Simulation summary

1. cubic HfFe5 [No. 216]: r2SCAN+SOC total magnetic moment 11.75 μB/formula unit
2. K2Au2SnS4 [P-1]: r2SCAN+rVV10 total magnetic moment 0.00 μB/formula unit
3. orthorhombic KNbV2O8 [No. 62]: r2SCAN+rVV10 total magnetic moment 0.00 μB/formula unit
4. tetragonal BaSrRu2O6 [No. 123]: LDA total magnetic moment 3.07 μB/formula unit
5. orthorhombic LiInS2 (lithium indium disulfide) [No. 65]: r2SCAN total magnetic moment 0.00 μB/formula unit
6. tetragonal Ti4Mn2InSn [No. 115]: r2SCAN total magnetic moment 0.87 μB/formula unit
7. monoclinic Y3CP [No. 12]: r2SCAN (remark: the magnetic order is undecided) total magnetic moment 0.39 μB/formula unit
8. tetragonal Be3As2 (beryllium arsenide) [No. 137]: r2SCAN+rVV10 total magnetic moment 0.00 μB/formula unit
9. InCl [Cmcm]: r2SCAN+rVV10 total magnetic moment 0.00 μB/formula unit
10. MgMn3Se2Te2 [P3m1]: vdW-DF2 (remark: another spin order may be lower) total magnetic moment 14.95 μB/formula unit
11. monoclinic Al2SeS2 [No. 9]: r2SCAN+rVV10 total magnetic moment 0.00 μB/formula unit
12. tetragonal MnCoGe [No. 107]: LDA (remark: another spin order may be lower) total magnetic moment 2.35 μB/formula unit